Computed values

NbRhCo4 in F-43m, #216 was studied in HISS, where its unit cell volume equals 315.7 Å³, its number of formula units Z equals 4 and its volume per atom equals 13.15 Å³. TaW7 in C2/m, #12 was studied in PBE, where its unit cell volume equals 259.6 Å³, its number of formula units Z equals 2 and its volume per atom equals 16.23 Å³. Pb5Ge2Si3 in Imm2 was studied in LDA, where its unit cell volume equals 558.7 Å³ and its number of formula units Z equals 2. Ta2NbSi6 in C222, #21 was studied in PBEsol, where its unit cell volume (Z = 2) equals 258.8 Å³ and its volume per atom equals 14.38 Å³. WSSe in R3m was studied in rVV10, where its unit cell volume (hexagonal axes) equals 359.0 Å³, its number of formula units Z equals 6 and its volume per atom equals 19.94 Å³. Ag2Sn2Te3 in P-3m1, #164 was studied in r2SCAN+rVV10, where its unit cell volume (7 atoms) equals 202.6 Å³ and its volume per atom equals 28.94 Å³. Within r²SCAN, Li3Bi in R3m, #160 is found to have a unit cell volume (hexagonal axes) of 1248 Å³ and a number of formula units Z of 15. Within r²SCAN, La2O2(SO4) in C2/c, #15 is found to have a unit cell volume of 495.7 Å³ and a number of atoms in the cell of 36. Within SevenNet-l3i5 (machine-learned potential), V3GaC in Cmcm is found to have a unit cell volume of 242.5 Å³ and a number of atoms in the cell of 20. Within PBEsol, MgAl in Imma, #74 is found to have a unit cell volume of 304.4 Å³ and a number of formula units Z of 8. Within PBEsol, AgSbS3 in Cmcm, #63 is found to have a unit cell volume (Z = 4) of 421.6 Å³. Within r2SCAN+rVV10, WPtS3Te in P3m1, #156 is found to have a unit cell volume of 123.9 Å³, a number of formula units Z of 1 and a volume per atom of 20.65 Å³.